an NMR calculation (GIPAW in r2SCAN-L, calibrated on measured shifts) predicts that Be₂HP (P2₁/c, No. 14) has a shift of ³¹P of -379 ppm.